Calculated properties

With PBEsol, we obtain for CuAu3Fe (C2/c, #15) a mean distance from the Fe site to its 12 nearest neighbours of 2.771 Å.